Computed values

orthorhombic Zn$_8$Ni$_3$Y$_3$ [Immm] was studied in r²SCAN, where its conventional cell volume equals 462.3 Å³ and its number of formula units Z equals 2. Within SevenNet-l3i5 (machine-learned potential), tetragonal Pt$_8$Nb [I4/mmm] is found to have a conventional cell volume of 286.9 Å³ and a number of formula units Z of 2. Within r2SCAN+rVV10, monoclinic HgKAsSe$_3$ [P2$_1$/m] is found to have a conventional cell volume (Z = 2) of 323.3 Å³. BaFe2P2O8 [P-1] was studied in PBE+U, where its conventional cell volume (13 atoms) equals 167.8 Å³. rhombohedral Al$_6$C$_3$N$_2$ [R-3m] was studied in HSE, where its conventional cell volume (hexagonal axes, 33 atoms) equals 368.6 Å³ and its volume per atom equals 11.17 Å³. Tm2Co2Al [Immm] was studied in r²SCAN, where its conventional cell volume equals 178.0 Å³ and its number of atoms in the cell equals 10. trigonal CdSb$_7$As [P3m1] was studied in GGA-PBEsol, where its conventional cell volume (Z = 1) equals 249.4 Å³ and its volume per atom equals 27.71 Å³. rhombohedral TiLu$_2$MgO$_6$ [R-3] was studied in r²SCAN, where its conventional cell volume (hexagonal axes, 30 atoms) equals 342.4 Å³. triclinic Ru$_3$CoBa$_{12}$O$_{28}$ [P1] was studied in r²SCAN, where its conventional cell volume (Z = 1) equals 691.7 Å³. Within r²SCAN, orthorhombic Cu$_3$NiSr [Cmcm] is found to have a conventional cell volume of 321.2 Å³ and a number of atoms in the cell of 20. Within r²SCAN, Cu2Hg5Ti4Te6S2 [P-3m1] is found to have a conventional cell volume (38 atoms) of 925.3 Å³. Within r²SCAN, trigonal Os$_2$NaCs$_3$O$_8$ [P-3m1] is found to have a conventional cell volume of 284.5 Å³ and a number of atoms in the cell of 14. Within r²SCAN, triclinic Zn$_3$As$_2$O$_8$ [P-1] is found to have a conventional cell volume (Z = 1) of 158.5 Å³. Within HSE, rhombohedral CdSiBr$_6$ [R-3] is found to have a conventional cell volume (hexagonal axes, Z = 3) of 661.6 Å³ and a volume per atom of 27.57 Å³. MgPtCuSn [F-43m] was studied in PBEsol+SOC, where its conventional cell volume equals 258.7 Å³ and its number of atoms in the cell equals 16. Within r²SCAN, cubic PZT 50/50 [Fm-3m] is found to have a conventional cell volume (40 atoms) of 530.1 Å³ and a volume per atom of 13.25 Å³.